DFT results

According to r²SCAN, Co₇Ir (#225) has an average phonon frequency of the Co atoms of 200 cm^-1 and an average phonon frequency of the Ir atoms of 142 cm^-1.
At the r2SCAN+rVV10 shifted to the HSE06 gap level, GaSiAsSe (P3m1) shows a n⊥c (λ = 589 nm) of 3.27 and a refractive index along the c axis at 589 nm of 3.13.